Calculated properties

Within HSE06 + spin-orbit coupling, valence-band holes in Ag₅AsSe₄ (P1) is found to have a max. power factor/τ (T = 300 K) of 6.6 ×10¹⁰ W/(m K² s), a max. power factor/τ (T = 600 K) of 15 ×10¹⁰ W/(m K² s) and a max. power factor/τ (T = 900 K) of 20 ×10¹⁰ W/(m K² s).
Within r²SCAN + spin-orbit coupling, n-type conduction in In₂Te₂S (Imm2) is found to have a peak thermoelectric power factor per relaxation time at 300 K for a thermopower magnitude of 100 μV/K or more of 1.8 ×10¹⁰ W/(m K² s).
Within HSE06 + spin-orbit coupling, valence-band holes in Y₃ScO₆ (Cmc2₁) is found to have a max. power factor/τ (T = 300 K) of 11 ×10¹⁰ W/(m K² s), a max. power factor/τ (T = 600 K) of 18 ×10¹⁰ W/(m K² s) and a max. power factor/τ (T = 900 K) of 25 ×10¹⁰ W/(m K² s).
Within r²SCAN + spin-orbit coupling, n-type conduction in K₅CuSb₂ (R3̄m) is found to have a max. power factor/τ (T = 300 K) of 11 ×10¹⁰ W/(m K² s), a max. power factor/τ (T = 600 K) of 32 ×10¹⁰ W/(m K² s) and a max. power factor/τ (T = 900 K) of 47 ×10¹⁰ W/(m K² s).
Within HSE06 + spin-orbit coupling, valence-band holes in SiP₂Se₆ (R3) is found to have a max. power factor/τ (T = 300 K) of 29 ×10¹⁰ W/(m K² s), a max. power factor/τ (T = 600 K) of 40 ×10¹⁰ W/(m K² s) and a max. power factor/τ (T = 900 K) of 48 ×10¹⁰ W/(m K² s).
Electrons in InAlO2 (R-3m) was studied in HSE06 + spin-orbit coupling, where its max. power factor/τ (T = 300 K) equals 29 ×10¹⁰ W/(m K² s), its max. power factor/τ (T = 600 K) equals 70 ×10¹⁰ W/(m K² s) and its max. power factor/τ (T = 900 K) equals 130 ×10¹⁰ W/(m K² s).
Valence-band holes in Zr₃Ni₂Pd₂Sb₄ (Pm) was studied in HSE06 + spin-orbit coupling, where its max. power factor/τ (T = 300 K) equals 0.34 ×10¹⁰ W/(m K² s) and its max. power factor/τ (T = 600 K) equals 0.10 ×10¹⁰ W/(m K² s).
N-type conduction in ScInTe₃ (Cmc2₁) was studied in HSE06 + spin-orbit coupling, where its max. power factor/τ (T = 300 K) equals 13 ×10¹⁰ W/(m K² s), its max. power factor/τ (T = 600 K) equals 27 ×10¹⁰ W/(m K² s) and its max. power factor/τ (T = 900 K) equals 39 ×10¹⁰ W/(m K² s).
Holes in SrCF (C2/m) was studied in r²SCAN + spin-orbit coupling (remark: The holes are so heavy that they may hop rather than move in bands, which the calculation assumes), where its max. power factor/τ (T = 300 K) equals 8.1 ×10¹⁰ W/(m K² s), its max. power factor/τ (T = 600 K) equals 11 ×10¹⁰ W/(m K² s) and its max. power factor/τ (T = 900 K) equals 10 ×10¹⁰ W/(m K² s).
N-type conduction in lithium ditungstate (P1̄) was studied in HSE06 + spin-orbit coupling (remark: The electrons are so heavy that they may hop rather than move in bands, which the calculation assumes), where its max. power factor/τ (T = 300 K) equals 3.9 ×10¹⁰ W/(m K² s), its max. power factor/τ (T = 600 K) equals 4.0 ×10¹⁰ W/(m K² s) and its max. power factor/τ (T = 900 K) equals 3.7 ×10¹⁰ W/(m K² s).
Within HSE06 + spin-orbit coupling, valence-band holes in InSbSe₄ (P2/m) is found to have a max. power factor/τ (T = 300 K) of 11 ×10¹⁰ W/(m K² s), a max. power factor/τ (T = 600 K) of 29 ×10¹⁰ W/(m K² s) and a max. power factor/τ (T = 900 K) of 46 ×10¹⁰ W/(m K² s).
Within r²SCAN + spin-orbit coupling, n-type conduction in K₂ZnSi₂O₆ (C222₁) is found to have a max. power factor/τ (T = 300 K) of 2.8 ×10¹⁰ W/(m K² s), a max. power factor/τ (T = 600 K) of 7.9 ×10¹⁰ W/(m K² s) and a max. power factor/τ (T = 900 K) of 15 ×10¹⁰ W/(m K² s).
Electrons in Sn4TeS3 (Pm) was studied in r²SCAN + spin-orbit coupling (remark: The undoped crystal's own electrons and holes change the coefficient by 10 μV/K or more up to 10¹⁸ per cm³ at 600 K and up to 10¹⁹ at 900 K, and the second set's often at heavier doping and lower temperature too. Those values hang on the gap, and on giving electrons and holes the same relaxation time. r2SCAN usually makes a gap too narrow. HSE06 gives these bands a gap of 0.66 eV), where its max. power factor/τ (T = 300 K) equals 12 ×10¹⁰ W/(m K² s), its max. power factor/τ (T = 600 K) equals 41 ×10¹⁰ W/(m K² s) and its max. power factor/τ (T = 900 K) equals 76 ×10¹⁰ W/(m K² s).
Within r²SCAN + spin-orbit coupling, valence-band holes in AgCuAl₂S₄ (I4̄2m) is found to have a peak thermoelectric power factor per relaxation time at 300 K for a thermopower magnitude of 100 μV/K or more of 12 ×10¹⁰ W/(m K² s).
Within HSE06 + spin-orbit coupling, valence-band holes in RbPt₂S₃ (R3̄m) is found to have a max. power factor/τ (T = 300 K) of 15 ×10¹⁰ W/(m K² s), a max. power factor/τ (T = 600 K) of 18 ×10¹⁰ W/(m K² s) and a max. power factor/τ (T = 900 K) of 22 ×10¹⁰ W/(m K² s).
Within HSE06 + spin-orbit coupling, n-type conduction in CsBiO₂ (C2/c) is found to have a max. power factor/τ (T = 300 K) of 10 ×10¹⁰ W/(m K² s), a max. power factor/τ (T = 600 K) of 26 ×10¹⁰ W/(m K² s) and a max. power factor/τ (T = 900 K) of 38 ×10¹⁰ W/(m K² s).